According to MACE-MPA-0 (machine-learned potential), Ni3Pt4In (space group Pmmm) has a conventional cell volume of 115.9 Å³, a number of formula units Z of 1 and a volume per atom of 14.48 Å³.
According to rev-vdW-DF2, Pt4Br7F9 (space group Pm) has a conventional cell volume (20 atoms) of 367.2 Å³ and a volume per atom of 18.36 Å³.